DFT results

| formula | space group | functional | density of states at the Fermi energy [per eV per atom] |
|---|---|---|---|
| Zr$_{2}$Nb$_{2}$Pd | I4/mmm | r²SCAN | 0.87 |